Calculated properties

Sb-doped Ag (0.3% Sb, grain size d = 25 nm, Σ5(310) GBs)
functional: PBE saddles and defect formation energies, linear in coverage
activation energy for Ag diffusion at the annealed coverage: 0.491 eV